Simulation summary

boron nitride [Pbam]
functional: G0W0 from r2SCAN
theoretical spin-orbit-corrected G0W0 minimum direct gap: 8.75 eV
theoretical energy difference between the lowest direct and fundamental quasiparticle gaps (G₀W₀ including spin–orbit coupling): 1.35 eV

P6_3/mmc Re(0001) deposited on P-3m1 Pr2O2Se(0001)
functional: r2SCAN+rVV10 with HSE06 band edges
remark: this method failed a lab check: a barrier's change between two metals on one substrate; 4f levels left out
Schottky barrier to the conduction band: 1.17 eV
Schottky barrier to the valence band: 1.84 eV

Na3YIn2O6 [C2/m]
functional: r2SCAN meta-GGA
Y 4d electron count per atom (filled states): 1.2
DOS-weighted average of E − E_VBM over occupied Y 4d states: -2.25 eV
In 5s electron count per atom (filled states): 0.6
DOS-weighted average of E − E_VBM over occupied In 5s states: -4.19 eV
In 5p electron count per atom (filled states): 0.7
DOS-weighted average of E − E_VBM over occupied In 5p states: -2.36 eV

Sr2V3O8 [C2/m]
functional: r2SCAN+U
mh* (∥ b): 3.7 m_0
hole effective mass mh* at 32° from [001]: 14 m_0
hole mass 32° off the bc-plane normal: 30 m_0

Sc2AgIn [P4/mmm]
functional: r2SCAN meta-GGA
modulus of rigidity: 35.3 GPa
elastic modulus (E): 92.4 GPa
transverse contraction ratio: 0.31
mass density: 6.10 g/cm^3
bulk modulus −V(∂P/∂V): 80.5 GPa
universal anisotropy factor AU: 2.4

P-43m Cu3VSe4(100) on top of P4/nmm NdOCl(001)
functional: r2SCAN+rVV10
shortest nearest-neighbor distance across the interface: 2.35 angstrom

Na2LiAs2 [C2/m]
functional: r2SCAN meta-GGA
partial DOS of As 4s states at EF per eV and As atom: 0.005
partial DOS of As 4p states at EF per eV and As atom: 0.75

Fe5CoPd4 [Pmmm]
functional: DFT (PBEsol)
volume per atom: 12.8 Å³/atom

T-YTaO4 [I41/a], O vacancy, in the growth that favours it most
functional: r2SCAN with HSE06 band edges
remark: further charges may be stable
formation energy for EF in the middle of the band gap: 0.45 eV

C12H16N4NiO4S [C2/c]
functional: HSE06 hybrid DFT
theoretical direct band gap: 4.84 eV

NaPt8 [C2/m], (001) slab
functional: r2SCAN meta-GGA
surface energy per unit area: 1.13 J/m^2

P2_1/c ZrO2(110)/P-1 Mg2V2O7(001) stack
functional: r2SCAN+rVV10 with HSE06 band edges
valence band offset ΔEv (positive if lower in Mg2V2O7): 1.34 eV
conduction band offset ΔEc (positive if lower in Mg2V2O7): 2.32 eV

Li3Ag2F4 [R-3m]
functional: r2SCAN, Reuss's bound at 300 K
Reuss bulk modulus KR at 300 K (r2SCAN): 72.4 GPa

CaMgP [I4/mmm]
functional: r2SCAN meta-GGA
CIELAB lightness L*: 69
a* (CIELAB colour): 0.00
yellowness (b*): 3
C* (CIELAB color): 3

nickel orthosilicate [Pnma]
functional: HSE06 (on a learned potential's structures, which DFT didn't relax again where its forces were small, with any size correction from that potential's own relaxations, and in HSE06's lattice)
HSE06 diffusion barrier for interstitial copper along the most favourable path: 0.958 eV

CaCu5-type ThNi5, double counting: fixed, kelvin: 600
functional: r2SCAN+DMFT at 600 K with a fixed double counting
magnetic-ion contribution to the states at the poorer edge of the DMFT gap (0 if there is no gap or a wide band sets it): 0.00 %

Ni3Sn [P6_3/mmc], uniaxial strain ε = +1.2% along [1-100]
functional: r2SCAN meta-GGA
lowest ω_opt(Γ) (< 0 if imaginary): 99.90 cm⁻¹

AgBi2O4 [P4/ncc], at 300 K
functional: r2SCAN meta-GGA
a-axis lattice thermal conductivity of a single 100 nm grain: 2.5 W/m·K
phonon thermal conductivity in the b direction inside one 100 nm grain: 2.5 W/m·K
lattice thermal conductivity κL of an individual 100 nm crystallite along the c axis: 3.5 W/m·K

Ti4Nb4Al [Fmmm]
functional: r2SCAN meta-GGA
magnetic moment per atom: 0.00 μB per atom

gallium-I
functional: r2SCAN meta-GGA
vib. free energy (50 K): 24 meV per atom
vib. free energy (100 K): 18 meV per atom
vib. free energy (200 K): -6 meV per atom
vib. free energy (298 K): -42 meV per atom
vib. free energy (600 K): -196 meV per atom
vib. free energy (1000 K): -459 meV per atom

ScxMg1−xB2 (x = 0.75) [P6/mmm], configurationally random alloy
functional: r2SCAN meta-GGA
average Sc–B nearest-neighbor distance: 2.52 angstrom
average Mg–B nearest-neighbor distance: 2.53 angstrom

triiron aluminide [I4/mmm]
functional: r2SCAN meta-GGA
resistivity–mean free path product along the worst axis: 9.98 ×10⁻¹⁶ Ω m²
spin polarization P of the electric current: 72 %

BaFe(PO4)F2 [P2_1/c]
functional: r2SCAN+U
energy above the convex hull: 0.0 meV per atom
mass density: 4.60 g/cm^3

Sr2AuIn7 [P4mm]
functional: r2SCAN meta-GGA
hyperbolic bandwidth: 0.00 eV
mean imaginary part of the interband dielectric function from 800 to 2500 nm: 30

BaCoPaO5 [C2/c]
functional: r2SCAN+U
antiferromagnetic transition temperature: 13 K
mean-field ordering temperature: 28 K
Curie–Weiss temperature: -40 K
magnon bandwidth: 4.4 meV
maximum magnon propagation speed: 2.5 km s⁻¹
minimum spin-wave velocity: 0.37 km s⁻¹

Al3Ga2NP4 [P1]
functional: r2SCAN meta-GGA
formation energy per atom: -0.71 eV atom⁻¹

2-manganese tetraphosphide [P-1], T = 300 K
functional: r2SCAN meta-GGA
a-axis phonon thermal conductivity κph: 62 W/m·K
κL,b: 54 W/m·K
lattice thermal conductivity κl in the c direction: 55 W/m·K

Sr2BiIn3O8 [R3m]
functional: r2SCAN meta-GGA
k²_max (thickness-shear mode): 8.6 %
largest effective e31 of a substrate-clamped film: 0.86 C/m2
maximum thin-film energy harvesting figure of merit: 7.9 GPa

Cs3KGe [I-43m], wavelength: 555, thickness: 200
functional: r2SCAN meta-GGA
redness (a*): -5
b* (yellowness/blueness): 6
CIELAB chroma C*ab: 7
flat-surface solar absorptance: 67 %
visible light transmittance of a film 200 nm thick: 1 %
hyperbolic window width ΔE: 0.00 eV

rock-salt SnS [Fm-3m], holes
functional: r2SCAN + SOC
remark: The undoped crystal's own electrons and holes change the coefficient by 10 μV/K or more up to 10¹⁹ per cm³ at 300 K, up to 10²⁰ at 600 K and up to 10²⁰ at 900 K, and the second set's often at heavier doping and lower temperature too. Those values, of which some even have their sign reversed, hang on the gap, and on giving electrons and holes the same relaxation time. r2SCAN usually makes a gap too narrow. HSE06 gives these bands a gap of 0.15 eV
maximum power factor divided by relaxation time at 600 K with a Seebeck coefficient magnitude of at least 100 μV/K: 32 ×10¹⁰ W/(m K² s)
maximum power factor divided by relaxation time at 900 K with a Seebeck coefficient magnitude of at least 100 μV/K: 96 ×10¹⁰ W/(m K² s)

CaPd2O4 [I41/a], neutral Ca vacancy, 28-atom cell, from the pure elements
functional: MS2
remark: doubtful: it includes the strain energy of another functional's geometry
formation energy E_f: 9.34 eV

Rb3AuSe2 [R-3c]
functional: r2SCAN+rVV10
m* of holes parallel to the (001) plane: 9.7 m_0
hole mass parallel to the c-axis: 8.6 m_0